Calculated properties

Task: estimate the PET-OMAD-S (machine-learned potential) result for In3Al3N4P2 (P3m1).
Answer: volume of the conventional unit cell 192.5 Å³ and number of formula units Z 1

Task: estimate the r2SCAN meta-GGA result for Hf$_7$TiO$_{16}$ (P2).
Answer: unit cell volume 287.3 Å³ and number of formula units Z 1

Task: estimate the HSE06 hybrid DFT result for YHPo (P-6m2).
Answer: conventional cell volume 61.80 Å³ and number of formula units Z 1

Task: estimate the PET-OMat-S (machine-learned potential) result for CaIr$_2$RhAl$_4$ (R-3m).
Answer: cell volume V (hexagonal axes) 409.9 Å³ and number of formula units Z 3

Q: What does DFT (PBEsol) give for SnGe$_2$SiSe$_8$ (P-4)?
A: The unit cell volume is 330.0 Å³ and the number of formula units Z is 1.

Task: estimate the DFT (PBEsol) result for BaMoWO$_6$ (P-31m).
Answer: unit cell volume (Z = 2) 273.6 Å³

Task: estimate the r²SCAN+rVV10 result for BaMgAsF (P63mc).
Answer: cell volume V 194.2 Å³ and number of atoms in the cell 8

Q: What does r2SCAN meta-GGA give for Ca$_4$Mg$_3$Cd (Im-3m)?
A: The unit cell volume is 484.9 Å³, the number of formula units Z is 2 and the volume per atom is 30.30 Å³.

Task: estimate the DFT (PBEsol) result for BeHgSi$_2$As$_4$ (I-4).
Answer: unit cell volume 339.8 Å³, number of formula units Z 2 and volume per atom 21.24 Å³

Q: What does DFT (PBEsol) give for Mg$_5$Hg$_4$Sb (P4/mmm)?
A: The unit cell volume is 210.0 Å³ and the number of atoms in the cell is 10.

Q: What does r2SCAN meta-GGA give for Hf$_3$Se (I-4)?
A: The conventional cell volume (Z = 8) is 638.7 Å³.

Q: What does r2SCAN meta-GGA give for Ag$_2$NiSnS$_4$ (Fmm2)?
A: The volume of the conventional unit cell (Z = 4) is 714.5 Å³.

Q: What does PET-OMat-S (machine-learned potential) give for Ag$_4$Ga$_4$S$_6$TeSe (P1)?
A: The unit cell volume is 377.7 Å³ and the number of formula units Z is 1.

Q: What does r²SCAN+rVV10 give for Ba$_2$Mg$_2$TiN$_4$ (P4$_2$/mcm)?
A: The conventional cell volume is 301.9 Å³ and the number of atoms in the cell is 18.

Task: estimate the SevenNet-0 (machine-learned potential) result for PtNiAl$_2$ (I-4m2).
Answer: cell volume (8 atoms) 108.2 Å³

Q: What does DFT (PBEsol) give for CoNiSe$_3$ (R-3)?
A: The volume of the conventional unit cell (hexagonal axes) is 489.8 Å³ and the number of atoms in the cell is 30.